DFT results

compound & symmetry & system & theory & remark & result \\
\hline
Ba$_{2}$O$_{6}$PbZr & Fm$\bar{3}$m & - & r2SCAN & - & E_above_hull 0.0 meV/atom; E$_{coh}$ per atom 5.73 eV atom⁻¹; density 7.28 g/cc; ΔE$_{f}$ with SOC -2.738 eV atom⁻¹ \\
Ca$_{2}$H$_{6}$Ru & Fm$\bar{3}$m & - & r2SCAN & - & first moment of the normalized calcium partial phonon density of states 187 cm-1; first moment of the normalized ruthenium partial phonon density of states 190 cm-1; first moment of the normalized hydrogen partial phonon density of states 1073 cm-1 \\
Ge$_{2}$PdRh$_{2}$ & P4/mbm & - & r2SCAN & - & L* (CIELAB colour) 71; a* value 4; b* (CIELAB color) 4; chroma C* 6 \\
Hf$_{4}$N$_{2}$Zn & Cmcm & - & r2SCAN & - & modulus of rigidity (G) 120 GPa; elastic modulus (E) 298 GPa; lateral contraction ratio ν 0.24; density 12.9 g/cc; bulk modulus 192 GPa; Ranganathan–Ostoja-Starzewski anisotropy index 0.20 \\
beryllium hydroxide & P2$_{1}$2$_{1}$2$_{1}$ & - & HSE06+D3 & - & calculated electronic band gap 7.69 eV \\
β-Si3N4 & P63/m & P on Si's site next to P on Si's site & HSE06 & P_Si–P_Si(-6) may not be converged; some electrons of P_Si–P_Si(-6) may be the host's own; some electrons of P_Si(-3) may be the host's own & pairing energy (n-type limit, E$_{F}$ = E$_{c}$, positive if bound) -1.69 eV \\
antiperovskite Sm$_{3}$TlC & - & - & r2SCAN & - & free-carrier plasma frequency 0.93 eV; root-mean-square Fermi velocity 2.21 ×10⁵ m/s; ρλ 136 ×10⁻¹⁶ Ω m² \\
SnC2O4 & C2/c & -1.5% biaxial strain in the (001) plane, other dimensions held & GLLB-SC & - & calculated minimum direct band gap 3.814 eV \\